Calculated properties

With GGA-PBEsol, we obtain for VHf$_2$N$_3$ (P-3m1) (remark: doubtful) a lowest optical phonon frequency at Γ (imaginary shown as negative) of 110.5 cm^-1. Calculations on NiAs-type SnCu (P63/mmc) (at 2 GPa) with GGA-PBEsol yield a lowest optical phonon frequency at Γ (imaginary shown as negative) of 121.3 cm^-1, an e-ph resistivity at room temperature (I ∥ ab) of 4.737 μΩ-cm, a phonon resistivity ρ$_{ph}$ parallel to c at room temperature of 6.267 μΩ-cm, a λ$_e$-ph of 0.305 and an electronic mean free path at room temperature of 18.05 nm. Calculations on a sheet of MoS2 (+3% biaxial strain in its plane) with DFT-LDA yield a lowest optical phonon frequency at Γ (imaginary shown as negative) of 280.2 cm^-1. Calculations on anti-NiAs-type NbN (biaxially strained by -1% in the (0001) plane) with SevenNet-0 (machine-learned potential) yield a lowest optical phonon frequency at Γ (imaginary shown as negative) of 114.0 cm^-1. With PET-OMAD-S (machine-learned potential), we obtain for ZrSc$_2$N$_2$S$_2$ (P-6m2) a lowest optical phonon frequency at Γ (imaginary shown as negative) of -90.46 cm^-1. With GGA-PBEsol, we obtain for rock-salt SrO (Fm-3m) (biaxially strained by -1% in the (001) plane) a lowest optical phonon frequency at Γ (imaginary shown as negative) of 185.5 cm^-1. With GGA-PBEsol, we obtain for ScAgO2 (P63/mmc) a lowest optical phonon frequency at Γ (imaginary shown as negative) of 42.28 cm^-1, a lattice thermal conductivity at room temperature, averaged over x, y and z of 19.95 W m⁻¹ K⁻¹, a κ$_L$ (⊥ c, 300 K) of 16.48 W m⁻¹ K⁻¹, a lattice thermal conductivity in the c direction at room temperature of 26.89 W m⁻¹ K⁻¹ and a mean phonon thermal conductivity κ$_{ph}$ at room temperature, excluding phonon-isotope scattering of 20.02 W m⁻¹ K⁻¹. Calculations on Al$_2$MoZr$_3$N$_2$ (P3m1) with MACE-MPA-0 (machine-learned potential) yield a lowest optical phonon frequency at Γ (imaginary shown as negative) of 63.89 cm^-1. With PET-OMat-S (machine-learned potential), we obtain for ThCr2Si2-type Pd$_2$BaAs$_2$ a lowest optical phonon frequency at Γ (imaginary shown as negative) of -43.88 cm^-1. Calculations on TaMo2 (P-3m1) with EAM (force field) yield a lowest optical phonon frequency at Γ (imaginary shown as negative) of 124.5 cm^-1. Calculations on beta-Sn (biaxially strained by +4.5% in the (001) plane) with r²SCAN yield a lowest optical phonon frequency at Γ (imaginary shown as negative) of 37.33 cm^-1. Calculations on BeCdSSe (P3m1) with PET-OMat-S (machine-learned potential) yield a lowest optical phonon frequency at Γ (imaginary shown as negative) of 64.05 cm^-1, a lattice thermal conductivity at room temperature, averaged over x, y and z of 11.33 W m⁻¹ K⁻¹, a κ$_L$ (⊥ c, 300 K) of 12.20 W m⁻¹ K⁻¹, a lattice thermal conductivity in the c direction at room temperature of 9.597 W m⁻¹ K⁻¹ and a mean phonon thermal conductivity κ$_{ph}$ at room temperature, excluding phonon-isotope scattering of 11.94 W m⁻¹ K⁻¹. With DFT-LDA, we obtain for PdHg2 (P4/mmm) a lowest optical phonon frequency at Γ (imaginary shown as negative) of 48.58 cm^-1. Calculations on TiSiC$_2$ (R3m) with SevenNet-0 (machine-learned potential) (remark: doubtful: it relaxed to a cell whose proportions differ from the given one's by over 8%) yield a lowest optical phonon frequency at Γ (imaginary shown as negative) of 43.60 cm^-1. With PET-OMat-S (machine-learned potential), we obtain for GaYN$_2$ (P3m1) a lowest optical phonon frequency at Γ (imaginary shown as negative) of 114.9 cm^-1. Calculations on Y2ScAlN4 (R-3m) with GGA-PBEsol yield a lowest optical phonon frequency at Γ (imaginary shown as negative) of 104.0 cm^-1, a lattice thermal conductivity at room temperature, averaged over x, y and z of 6.748 W m⁻¹ K⁻¹, a κ$_L$ (⊥ c, 300 K) of 7.290 W m⁻¹ K⁻¹, a lattice thermal conductivity in the c direction at room temperature of 5.665 W m⁻¹ K⁻¹ and a mean phonon thermal conductivity κ$_{ph}$ at room temperature, excluding phonon-isotope scattering of 6.749 W m⁻¹ K⁻¹. Calculations on AlB2-type YB2 (P6/mmm) with PET-MAD-S 1.6 (machine-learned potential) yield a lowest optical phonon frequency at Γ (imaginary shown as negative) of 323.5 cm^-1. With r²SCAN, we obtain for silver subfluoride (Ag$_2$F) (P-3m1) (uniaxial [1-100] strain of +2%) a lowest optical phonon frequency at Γ (imaginary shown as negative) of 78.72 cm^-1. Calculations on TiHfN$_2$ (R3m) with PET-MAD-S 1.6 (machine-learned potential) yield a lowest optical phonon frequency at Γ (imaginary shown as negative) of 136.6 cm^-1. Calculations on SrSi$_2$ (R-3m) with r²SCAN yield a lowest optical phonon frequency at Γ (imaginary shown as negative) of 129.2 cm^-1. Calculations on ZnCd$_2$MgO$_4$ (P3m1) with MACE-MPA-0+D3(BJ) (machine-learned potential) yield a lowest optical phonon frequency at Γ (imaginary shown as negative) of 33.05 cm^-1. With GGA-PBEsol, we obtain for GaAuO$_2$ (R-3m) a lowest optical phonon frequency at Γ (imaginary shown as negative) of 97.32 cm^-1. When Be (P63/mmc) at ambient pressure is measured, the resistivity is 3.58 μΩ cm (single crystal, along c, at standard temperature) and the electron–phonon coupling constant is 0.24 (empirical value). Calculations on Be (P6$_3$/mmc) (P = 10 GPa) with GGA-PBEsol yield a lowest optical phonon frequency at Γ (imaginary shown as negative) of 497.2 cm^-1, a phonon resistivity ρ$_{ph}$ parallel to c at room temperature of 3.401 μΩ-cm, a λ$_e$-ph of 0.153 and an electronic mean free path at room temperature of 76.69 nm. Calculations on L12 SnPd$_3$ with GGA-PBEsol yield a lowest optical phonon frequency at Γ (imaginary shown as negative) of 114.4 cm^-1.